Simulation summary

## half-Heusler PtMgSb
r²SCAN results
linear CTE α_avg (300 K): 11.35 10⁻⁶/K
Grüneisen constant γ at 300 K: 1.891
isobaric heat capacity at 300 K: 73.14 J/(mol K)
S_298.15: 108.27 J/(mol K)

## ZrGeO4 (space group I41/a)
PET-OMAD-S (machine-learned potential) results
linear CTE α_avg (300 K): 4.942 10⁻⁶/K
Grüneisen constant γ at 300 K: 1.101
isobaric heat capacity at 300 K: 109.50 J/(mol K)
S_298.15: 97.14 J/(mol K)